Computed values

crystal & symmetry & case & functional & remark & result \\
\hline
Na2Cu2TeO6 & C2/m & - & r2SCAN & - & net moment 0.00 μB per atom \\
HfSeS & P3m1, no. 156 & holes & r2SCAN + spin-orbit coupling & The undoped crystal's own electrons and holes change the coefficient by 10 μV/K or more up to 10¹⁸ per cm³ at 900 K, and the second set's often at heavier doping and lower temperature too. Those values hang on the gap, and on giving electrons and holes the same relaxation time. r2SCAN usually makes a gap too narrow. HSE06 gives these bands a gap of 1.28 eV & highest power factor over relaxation time (with a coefficient of at least 100 microvolt per K, 300 K) 6.7 ×10¹⁰ W/(m K² s) \\
Rh$_{4}$Sc$_{5}$La & P4/mmm, no. 123 & - & r2SCAN & - & electrons per atom (filled shells, Rh 4d) 8.4; band centre from the Fermi level (filled shells, Rh 4d) -2.97 eV \\
SrYCuTe2Se & Cmcm & - & r2SCAN+rVV10 and r2SCAN & - & electron Frohlich coupling 1.07; electron polaron binding 24 meV; electron polaron mass 0.61 m_e; hole Frohlich coupling 1.03; hole polaron binding 23 meV; hole polaron mass 0.53 m_e \\
Ag2CuPS4 & I-4 & electrons & HSE06 + spin-orbit coupling & - & Seebeck coefficient at 300 K (doping 1e+18 per cm³) -312 μV/K; Seebeck coefficient at 300 K (doping 1e+19 per cm³) -136 μV/K; Seebeck coefficient at 300 K (doping 1e+20 per cm³) -37 μV/K \\
Rh$_{2}$FeTa & P4/mmm, no. 123 & - & r2SCAN & - & colour CIELAB (L*) 82; colour CIELAB (a*) -1; colour CIELAB (b*) -1; colour CIELAB (C*) 2 \\
SnInBa$_{4}$ & C2/c, no. 15 & - & r2SCAN & - & density 4.36 g/cm³ \\
CuNi & R$\bar{3}$m, no. 166 & - & r2SCAN & - & field gradient Vzz (Ni) -1.73 ×10²¹ V/m²; field gradient's asymmetry (Ni) 0.00; quadrupole coupling size (Ni) 6.77 MHz; highest NQR line (Ni) 3.39 MHz; field gradient Vzz (Cu) -0.18 ×10²¹ V/m²; field gradient's asymmetry (Cu) 0.00 \\
double perovskite MoFeCa$_{2}$O$_{6}$ & - & - & r2SCAN+U & - & shear modulus 65.0 GPa; Young's modulus 170 GPa; Poisson ratio 0.31; density 4.66 g/cm³; hydrostatic bulk modulus 148 GPa; universal anisotropy index 0.21 \\
Pt$_{5}$NbTi$_{6}$ & P2/m, no. 10 & - & r2SCAN & - & net moment 0.00 μB per atom \\
PtK$_{2}$CsO$_{2}$ & Pnnm, no. 58 & - & r2SCAN+rVV10 & - & electrons per atom (filled shells, O 2p) 5.1; band centre from the valence band top (filled shells, O 2p) -3.34 eV \\
Pt2O3F2 & P-1 & - & r2SCAN & - & elastic constant (C44) 32.7 GPa; elastic constant (C55) 50.0 GPa; elastic constant (C66) 97.2 GPa; elastic constant (C14) 13.4 GPa; elastic constant (C15) -3.9 GPa; elastic constant (C16) -14.1 GPa \\
Zn$_{3}$TiHf$_{2}$ & P4/mmm, no. 123 & - & r2SCAN & - & plasma frequency 2.18 eV; rms Fermi velocity 3.54 ×10⁵ m/s; resistivity times mean free path 38.5 ×10⁻¹⁶ Ω m²; lowest plasma frequency 2.04 eV; highest plasma frequency 2.25 eV; resistivity times mean free path along best axis 37.0 ×10⁻¹⁶ Ω m² \\
Ga$_{7}$Cs & R$\bar{3}$m, no. 166 & - & r2SCAN & - & shear modulus 25 GPa; Young's modulus 64 GPa \\
Co$_{2}$NiCaO$_{6}$ (10$\bar{1}$2) & P$\bar{3}$1m, no. 162 & without spin polarization & r2SCAN+rVV10 & may be polar & surface energy 1.80 J/m² \\
Ir$_{2}$RhSc$_{4}$ & R$\bar{3}$m, no. 166 & - & r2SCAN & - & states at the Fermi level per eV per atom of its element (Sc 3d) 0.64; states at the Fermi level per eV per atom of its element (Rh 4d) 0.10; states at the Fermi level per eV per atom of its element (Ir 5d) 0.12 \\
InSbS2 & P4/mmm & - & PBEsol & - & volume 22.6 Å³ per atom \\
Nb$_{2}$Cs$_{3}$AsSe$_{11}$ & Cc, no. 9 & - & r2SCAN+rVV10 & - & electron mass (at 7° from [10−1]) 0.84 m_e; electron mass (at 16° from [101]) 4.6 m_e; electron mass (along b) 7.3 m_e \\
C$_{20}$H$_{12}$Cd$_{3}$N$_{14}$S$_{6}$ (001) & P$\bar{1}$, no. 2 & outermost layer S (out of NS), subsurface 2 H (out of H$_{2}$N), C, 2 C, N (out of H$_{2}$N), CN, H, N (out of NS) and Cd, from the bulk band edges & r2SCAN+rVV10 & - & surface ionization energy 6.54 eV \\
C$_{3}$H$_{8}$N$_{2}$O & P2$_{1}$/c, no. 14 & - & HSE06 & - & calculated band gap 6.49 eV \\
Rb2Hg3Br8 & C2/m & - & r2SCAN+rVV10 & - & electron density of states mass 0.55 m_e; effective density of conduction states at 300 K 1e+19 per cm³; distance to the next conduction band 0.64 eV; hole mass 2.2 m_e; hole density of states mass 2.9 m_e; effective density of valence states at 300 K 1.2e+20 per cm³ \\
TaTi$_{2}$Ge & P4/mmm, no. 123 & - & r2SCAN & - & permittivity at 633 nm (ε1) 3.6; permittivity at 633 nm (ε2) 23 \\
glassy aluminum silicon oxide (Al$_{0.68}$Si$_{0.32}$O$_{1.66}$) & - & - & r2SCAN & a learned potential made the glass & static dielectric constant 7.286 \\
titanium nitride (110) contact to 1L palladium diselenide & - & - & r2SCAN+rVV10 & the sheet didn't stay whole & unrelaxed work of separation 2.01 J/m²; spacing 2.22 Å; work function of the contact 3.06 eV; change of vacuum level on adding the sheet 1.67 eV \\